PBEsol predicts that LiHfPtGa (F-43m, No. 216) has a compression modulus of 150 GPa.